{"compound": "BiCsTl₂", "space_group": "#59", "method": "r2SCAN+rVV10", "hull distance [meV/atom]": 34, "cohesive energy per atom [eV atom⁻¹]": 2.28, "density of states at the Fermi level [per eV per atom]": 0.07, "unrenormalized Sommerfeld coefficient γ0 [mJ/(mol K²)]": 0.64, "D_calc [g/cm3]": 7.97, "E_form (SOC) [eV atom⁻¹]": -0.288}
{"compound": "Ca₂Pd₄Sn₃Zn", "space_group": "#115", "method": "r2SCAN", "hull distance [meV/atom]": 52, "cohesive energy per atom [eV atom⁻¹]": 3.86, "density of states at the Fermi level [per eV per atom]": 0.45, "unrenormalized Sommerfeld coefficient γ0 [mJ/(mol K²)]": 10.7, "D_calc [g/cm3]": 7.17, "E_form (SOC) [eV atom⁻¹]": -0.669}
{"compound": "Au₂Ga₂Ni", "space_group": "#11", "method": "r2SCAN", "hull distance [meV/atom]": 44, "cohesive energy per atom [eV atom⁻¹]": 3.65, "density of states at the Fermi level [per eV per atom]": 0.35, "unrenormalized Sommerfeld coefficient γ0 [mJ/(mol K²)]": 4.10, "D_calc [g/cm3]": 12.31, "E_form (SOC) [eV atom⁻¹]": -0.229}
{"compound": "B₆Hf₂Sc", "space_group": "#191", "method": "r2SCAN", "hull distance [meV/atom]": 0.0, "cohesive energy per atom [eV atom⁻¹]": 7.02, "density of states at the Fermi level [per eV per atom]": 0.15, "unrenormalized Sommerfeld coefficient γ0 [mJ/(mol K²)]": 3.24, "D_calc [g/cm3]": 8.69, "E_form (SOC) [eV atom⁻¹]": -1.035}
{"compound": "CeN₂Y", "space_group": "#166", "method": "r2SCAN", "hull distance [meV/atom]": 14, "cohesive energy per atom [eV atom⁻¹]": 6.23, "density of states at the Fermi level [per eV per atom]": 0.52, "unrenormalized Sommerfeld coefficient γ0 [mJ/(mol K²)]": 4.88, "D_calc [g/cm3]": 6.87}
{"compound": "HfMoSn", "space_group": "#107", "method": "r2SCAN", "hull distance [meV/atom]": 80, "cohesive energy per atom [eV atom⁻¹]": 5.27, "density of states at the Fermi level [per eV per atom]": 0.13, "unrenormalized Sommerfeld coefficient γ0 [mJ/(mol K²)]": 0.93, "D_calc [g/cm3]": 11.34, "E_form (SOC) [eV atom⁻¹]": -0.186}
{"compound": "FeRuTaZn", "space_group": "#216", "method": "r2SCAN", "hull distance [meV/atom]": 131, "cohesive energy per atom [eV atom⁻¹]": 5.24, "density of states at the Fermi level [per eV per atom]": 0.33, "unrenormalized Sommerfeld coefficient γ0 [mJ/(mol K²)]": 3.08, "D_calc [g/cm3]": 11.94, "E_form (SOC) [eV atom⁻¹]": -0.146}
{"compound": "AuCuGa₄", "space_group": "#123", "method": "r2SCAN", "hull distance [meV/atom]": 2, "cohesive energy per atom [eV atom⁻¹]": 3.27, "density of states at the Fermi level [per eV per atom]": 0.29, "unrenormalized Sommerfeld coefficient γ0 [mJ/(mol K²)]": 4.08, "D_calc [g/cm3]": 8.63, "E_form (SOC) [eV atom⁻¹]": -0.173}
{"compound": "Nb₄Ti", "space_group": "#69", "method": "r2SCAN", "hull distance [meV/atom]": 16, "cohesive energy per atom [eV atom⁻¹]": 6.07, "density of states at the Fermi level [per eV per atom]": 1.35, "unrenormalized Sommerfeld coefficient γ0 [mJ/(mol K²)]": 15.85, "D_calc [g/cm3]": 7.79}
{"compound": "CaGaIr₂La", "space_group": "#44", "method": "r2SCAN", "hull distance [meV/atom]": 0.0, "cohesive energy per atom [eV atom⁻¹]": 5.37, "density of states at the Fermi level [per eV per atom]": 0.56, "unrenormalized Sommerfeld coefficient γ0 [mJ/(mol K²)]": 6.65, "D_calc [g/cm3]": 9.88, "E_form (SOC) [eV atom⁻¹]": -0.733}
{"compound": "Co₂Pd₅Pt₄", "space_group": "#10", "method": "r2SCAN", "hull distance [meV/atom]": 69, "cohesive energy per atom [eV atom⁻¹]": 4.82, "density of states at the Fermi level [per eV per atom]": 0.94, "unrenormalized Sommerfeld coefficient γ0 [mJ/(mol K²)]": 24.2, "D_calc [g/cm3]": 14.68, "E_form (SOC) [eV atom⁻¹]": -0.022}
{"compound": "CoCuPd₆", "space_group": "#12", "method": "r2SCAN", "hull distance [meV/atom]": 23, "cohesive energy per atom [eV atom⁻¹]": 4.18, "density of states at the Fermi level [per eV per atom]": 0.88, "unrenormalized Sommerfeld coefficient γ0 [mJ/(mol K²)]": 16.56, "D_calc [g/cm3]": 11.11}
{"compound": "DyRh₃Si₂", "space_group": "#191", "method": "r2SCAN", "hull distance [meV/atom]": 52, "density of states at the Fermi level [per eV per atom]": 0.24, "unrenormalized Sommerfeld coefficient γ0 [mJ/(mol K²)]": 3.42, "D_calc [g/cm3]": 9.23}
{"compound": "La₆Pt₂Ru", "space_group": "#14", "method": "r2SCAN", "hull distance [meV/atom]": 25, "cohesive energy per atom [eV atom⁻¹]": 5.28, "density of states at the Fermi level [per eV per atom]": 1.00, "unrenormalized Sommerfeld coefficient γ0 [mJ/(mol K²)]": 21.15, "D_calc [g/cm3]": 7.82, "E_form (SOC) [eV atom⁻¹]": -0.679}
{"compound": "CoO₆PtSr₂", "space_group": "#14", "method": "r2SCAN+U", "hull distance [meV/atom]": 26, "density of states at the Fermi level [per eV per atom]": 0.38, "unrenormalized Sommerfeld coefficient γ0 [mJ/(mol K²)]": 9.1, "D_calc [g/cm3]": 7.19, "E_form (SOC) [eV atom⁻¹]": -1.870}
{"compound": "Au₂PdSr₆", "space_group": "#58", "method": "r2SCAN", "hull distance [meV/atom]": 16, "cohesive energy per atom [eV atom⁻¹]": 2.94, "density of states at the Fermi level [per eV per atom]": 0.38, "unrenormalized Sommerfeld coefficient γ0 [mJ/(mol K²)]": 8.10, "D_calc [g/cm3]": 4.61, "E_form (SOC) [eV atom⁻¹]": -0.529}
{"compound": "AgCaPt", "space_group": "#74", "method": "r2SCAN", "hull distance [meV/atom]": 40, "cohesive energy per atom [eV atom⁻¹]": 4.19, "density of states at the Fermi level [per eV per atom]": 0.31, "unrenormalized Sommerfeld coefficient γ0 [mJ/(mol K²)]": 2.16, "D_calc [g/cm3]": 9.56, "E_form (SOC) [eV atom⁻¹]": -0.623}
{"compound": "Mn₅V₃", "space_group": "#65", "method": "r2SCAN", "hull distance [meV/atom]": 5, "cohesive energy per atom [eV atom⁻¹]": 3.94, "density of states at the Fermi level [per eV per atom]": 0.33, "unrenormalized Sommerfeld coefficient γ0 [mJ/(mol K²)]": 6.24, "D_calc [g/cm3]": 6.41}
{"compound": "AgNSr₂", "space_group": "#63", "method": "r2SCAN", "hull distance [meV/atom]": 10, "cohesive energy per atom [eV atom⁻¹]": 3.34, "density of states at the Fermi level [per eV per atom]": 0.09, "unrenormalized Sommerfeld coefficient γ0 [mJ/(mol K²)]": 0.88, "D_calc [g/cm3]": 5.10}
{"compound": "Ga₆Hf₃Mn₂", "space_group": "#59", "method": "r2SCAN", "hull distance [meV/atom]": 0.0, "cohesive energy per atom [eV atom⁻¹]": 4.33, "density of states at the Fermi level [per eV per atom]": 0.49, "unrenormalized Sommerfeld coefficient γ0 [mJ/(mol K²)]": 12.8, "D_calc [g/cm3]": 9.73, "E_form (SOC) [eV atom⁻¹]": -0.463}
{"compound": "AgLa₃Mg", "space_group": "#63", "method": "r2SCAN", "hull distance [meV/atom]": 57, "cohesive energy per atom [eV atom⁻¹]": 3.38, "density of states at the Fermi level [per eV per atom]": 0.96, "unrenormalized Sommerfeld coefficient γ0 [mJ/(mol K²)]": 11.30, "D_calc [g/cm3]": 5.81}
{"compound": "AsBa₅Ga₅", "space_group": "#187", "method": "r2SCAN", "hull distance [meV/atom]": 42, "cohesive energy per atom [eV atom⁻¹]": 3.16, "density of states at the Fermi level [per eV per atom]": 0.24, "unrenormalized Sommerfeld coefficient γ0 [mJ/(mol K²)]": 6.3, "D_calc [g/cm3]": 5.65}
{"compound": "IrMg₈Pd₂", "space_group": "#71", "method": "r2SCAN", "hull distance [meV/atom]": 26, "cohesive energy per atom [eV atom⁻¹]": 3.04, "density of states at the Fermi level [per eV per atom]": 0.36, "unrenormalized Sommerfeld coefficient γ0 [mJ/(mol K²)]": 9.2, "D_calc [g/cm3]": 5.02, "E_form (SOC) [eV atom⁻¹]": -0.394}
{"compound": "MnRuSn₄", "space_group": "#140", "method": "r2SCAN", "hull distance [meV/atom]": 0.0, "cohesive energy per atom [eV atom⁻¹]": 3.90, "density of states at the Fermi level [per eV per atom]": 0.11, "unrenormalized Sommerfeld coefficient γ0 [mJ/(mol K²)]": 1.56, "D_calc [g/cm3]": 8.41, "E_form (SOC) [eV atom⁻¹]": -0.134}